crystal, space group, functional, energy of formation [eV per atom]
C7H13N5, P-1, r²SCAN+rVV10, -0.06
LaPbBi2 intermetallic, P4/mmm, DFT (r2SCAN), -0.61